DFT results

| Compound | Space group | System | Theory | Result |
|---|---|---|---|---|
| MgCd2Te3 | Imm2 | temperature: 300 | Boltzmann equation in r2SCAN | mean lattice thermal conductivity in r2SCAN at 300 K 4.97 W/(m K); lattice thermal conductivity in its worst direction at 300 K by the Boltzmann equation in r2SCAN 4.68 W/(m K); ratio of the best direction's lattice thermal conductivity to the worst's at 300 K by the Boltzmann equation in r2SCAN 1.14; mean width of the phonons, as a share of their frequency, at 300 K by the Boltzmann equation in r2SCAN 1.57 %; share of the lattice thermal conductivity that is tunnelling between modes at 300 K by the Boltzmann equation in r2SCAN 1.50 % |
| Fe2GaAl | Fm-3m | neutral vacancy on the Al sublattice (VAl), simulation box of 32 atoms | PBEsol+DMFT | largest lasting moment of a d shell in the paramagnet 1.374 μB; largest instantaneous moment of a d shell 2.086 μB |
| Cs2ZnSnTe4 | I-42m | (100)-oriented surface, 18.0 Å thick | GGA-PBEsol | theoretical band gap 0.96 eV |
| TaWRu3 | Cmcm | - | HSE | lowest optical phonon at the zone centre (negative if imaginary) 56.59 cm⁻¹ |
| HfFeIrGa | F-43m | for T = 300 K | r²SCAN | frequency below which heat is carried (50%) 78 cm-1; frequency below which heat is carried (90%) 167 cm-1 |
| Sr2YRuO6 | P21/c | - | r²SCAN | rms displacement along one axis at 0 K (Sr) 0.042 Å; rms displacement along one axis at 0 K (Y) 0.033 Å; rms displacement along one axis at 0 K (Ru) 0.029 Å; rms displacement along one axis at 0 K (O) 0.059 Å |
| YMgCuP2 | P3m1 | - | r²SCAN | electron Frohlich coupling 0.513; electron polaron binding 18 meV; electron polaron mass 0.51 m_e; hole Frohlich coupling 0.421; hole polaron binding 14 meV; hole polaron mass 0.36 m_e |
| half-Heusler NbRuSb | F-43m | vacancy on the Nb sublattice (VNb) | r2SCAN with HSE06 band edges | unpaired electrons (charge +1) 0.00; unpaired electrons (charge -2) 3; unpaired electrons (charge -3) 2 |
| K2CN2 | C2/m | holes | r2SCAN + spin-orbit coupling | highest power factor over relaxation time (300 K) 19 ×10¹⁰ W/(m K² s); highest power factor over relaxation time (600 K) 29 ×10¹⁰ W/(m K² s); highest power factor over relaxation time (900 K) 30 ×10¹⁰ W/(m K² s) |
| Ti2ZnAl3 | Cmmm | - | r²SCAN | absorption of a small sphere in water (400 to 700 nm) 16 μm²/μm³; absorption of a small sphere in water (700 to 1350 nm) 5.1 μm²/μm³ |
| ZrNbCu2Ge4 | P4mm | - | r²SCAN | formation energy -0.40 eV per atom |
| CaYFe2O6 | Pmn21 | - | r2SCAN+U | bulk over shear modulus 2.01; longitudinal sound speed 7.44 km/s; transverse sound speed 4.07 km/s; mean sound speed 4.54 km/s; Debye temperature 606 K; minimum lattice thermal conductivity 1.7 W/(m K) |